Calculated properties

formula & space group & system & functional & result \\
\hline
monoclinic ScAm2TaO6 & No. 14 & - & r2SCAN meta-GGA & largest magnetic moment from the spin density integrated over an atomic sphere 6.10 μB; energy of the lowest competing magnetic order relative to the lowest altermagnetic order -16 meV per magnetic atom \\
hexagonal RhCo7 & No. 187 & under biaxial strain of +2.4% in the (11-20) plane & GGA-PBEsol & volume 11.2 A^3/atom \\
monoclinic Na2Sc2TeS6 & No. 12 & - & r2SCAN meta-GGA & hull distance 34 meV atom⁻¹; energy of cohesion 4.18 eV per atom; density 3.05 g/cm^3; E_form (SOC) -1.429 eV per atom \\
rhombohedral Mg2Pd3P & No. 166 & - & r2SCAN meta-GGA & plasma energy ħω_p 5.10 eV; √⟨v_F²⟩ 5.63 ×10⁵ m/s; ρ0λ product 11.7 ×10⁻¹⁶ Ω m²; lowest plasma frequency ωp 4.44 eV; largest principal value of ωp 6.21 eV; ρ × λ (best axis) 8.77 ×10⁻¹⁶ Ω m² \\
tetragonal Sr3FeRhO7 & No. 107 & - & HSE06 hybrid DFT & max. abs. magnetic moment per Fe atom (within atomic spheres) 3.64 μB; max. abs. magnetic moment per Rh atom (within atomic spheres) 0.71 μB; max. abs. magnetic moment per O atom (within atomic spheres) 0.22 μB \\
Rb2S2 & P-62m & at 300 K & r2SCAN+rVV10 & wavenumber below which modes carry 50% of the heat in a polycrystal with 100 nm grains 35 cm⁻¹; wavenumber below which modes carry 90% of the heat in a polycrystal with 100 nm grains 70 cm⁻¹ \\
tetragonal YScN2 & No. 141 & (001) facet, film thickness 11.6 Å & HSE06 hybrid DFT & computed minimum vertical band gap 1.076 eV \\
La2Sn2O7 & Fd-3m & - & HSE06 hybrid DFT & HSE06 lattice thermal conductivity in the a direction at 300 K from the phonon BTE 6.46 W m⁻¹ K⁻¹; phononic thermal conductivity κph parallel to the crystallographic b axis at 300 K from the BTE at the HSE06 level 6.46 W m⁻¹ K⁻¹; phonon thermal conductivity along c at 300 K from Boltzmann transport calculations with the HSE06 hybrid functional 6.46 W m⁻¹ K⁻¹; HSE06 BTE mean free path Λ50 at 50% thermal conductivity accumulation at 300 K 116.2 nm; HSE06-BTE average κ_lat at 300 K with no isotope scattering 6.48 W m⁻¹ K⁻¹; Γ_4ph/Γ_total of heat-carrying modes (300 K, BTE, HSE06) 7.2 % \\
Na2Sr(CO3)2 & R-3 & - & r2SCAN meta-GGA & computed band gap 4.91 eV \\
monoclinic C16H15NO5 & No. 4 & - & r2SCAN+rVV10 & me*[100] 2.4 mₑ; me* (⊥ ab) 40 mₑ \\
NiAs-type SnCu & No. 194 & gold incorporated on the copper sublattice (Au(Cu)), 1-in-16 replacement & MACE-MPA-0 (machine-learned potential) & substitution energy E_sub -0.34 eV \\
β-NaAlO2 & - & - & r2SCAN meta-GGA & average vibrational frequency of the sodium atoms 206 cm⁻¹; average vibrational frequency of the aluminum atoms 486 cm⁻¹; average vibrational frequency of the oxygen atoms 473 cm⁻¹ \\
Ga2SnSe4 & Cccm & - & r2SCAN + spin-orbit coupling & undoped Seebeck coefficient α at 900 K (scattering rate ∝ DOS) 268 uV/K \\
monoclinic ReIrSi2 & No. 4 & (100) facet & r2SCAN meta-GGA & r2SCAN-calculated energy of nondissociative adsorption of CH4 -0.11 eV \\
CaTlSn4 & Immm & - & GGA-PBEsol & volume 26.7 A^3/atom \\
rhombohedral Al2WN4 & No. 148 & (10-10) facet & r2SCAN meta-GGA & valence band maximum below the vacuum level 5.99 eV \\